{"compound": "SnHf₂S₄TeSe", "space_group": "Cm, No. 8", "system": "shear strain of +2.25% between the [100] and [010] directions", "method": "rVV10", "DOS within ~0.2 eV of EF [states/eV per atom]": 0.243, "τ_shear [GPa]": 0.220}
{"compound": "ZnRh₂Ir(100) surface", "space_group": "I4̄m2, No. 119", "system": "3.8 Å thick film", "method": "r2SCAN+SOC", "DOS within ~0.2 eV of EF [states/eV per atom]": 1.078}
{"compound": "Co3Mo", "space_group": "P63/mmc", "system": "on the lattice of Co3Ni", "method": "GGA-PBEsol", "DOS within ~0.2 eV of EF [states/eV per atom]": 0.933, "spin polarization near the Fermi level [%]": 3.21, "largest local magnetic moment (spin contribution) [Bohr magnetons]": 0.146}
{"compound": "Al₆AgIrTi", "space_group": "P4mm, No. 99", "system": "in the unit cell of TiIrCuAl₆", "method": "WC", "DOS within ~0.2 eV of EF [states/eV per atom]": 0.387}
{"compound": "IrCuMo₄WTa", "space_group": "Pmm2, No. 25", "system": "(010)-plane biaxial strain: +2%", "method": "HSE", "remark": "doubtful: the average over energy may be far from the value at the Fermi level itself, and can even change the other way", "DOS within ~0.2 eV of EF [states/eV per atom]": 0.662}
{"compound": "MoCr₄V₂Ta", "space_group": "Pmmm, No. 47", "method": "HSE", "DOS within ~0.2 eV of EF [states/eV per atom]": 0.535, "G_VRH [GPa]": 54.55, "Young's modulus E in the Hill approximation [GPa]": 152.5, "Poisson's ratio (Voigt–Reuss–Hill average)": 0.398, "longitudinal sound speed in the polycrystalline material [km/s]": 5.838, "polycrystalline shear wave velocity [km/s]": 2.407}
{"compound": "GaAg₂SrS₄(100) surface", "space_group": "I4̄2m, No. 121", "system": "13.5 Å thick film", "method": "HISS", "remark": "doubtful: the cells may differ in a second way, such as a distortion that only some of them made, so their differences needn't come from the stated change", "DOS within ~0.2 eV of EF [states/eV per atom]": 0.324}
{"compound": "MnFeAu4Zn2", "space_group": "P4/mmm", "method": "DFT-LDA", "DOS within ~0.2 eV of EF [states/eV per atom]": 0.530, "spin polarization near the Fermi level [%]": -44.28, "largest local magnetic moment (spin contribution) [Bohr magnetons]": 3.948}